Calculated properties

Al₄Nb₂Y in I4/mmm
functional: r2SCAN meta-GGA
unit cell volume (14 atoms): 259.4 Å³